CoNb₃S₆ [#182] by r²SCAN → incompressibility 86 GPa
ordered In₀.₅Al₀.₅As₀.₇₅Sb₀.₂₅ [#42] by SCAN+rVV10 → E_form -0.3 eV atom⁻¹
calcium cyanamide (CaCN₂) [#62] by r²SCAN → stiffness coefficient c11 116 GPa, stiffness coefficient c12 34.3 GPa, stiffness coefficient c13 57.1 GPa, stiffness coefficient c22 105 GPa, stiffness coefficient c23 42.7 GPa, stiffness coefficient c33 100 GPa
Cs₃TcN₃ [#12] by HSE → calculated band gap 1.8 eV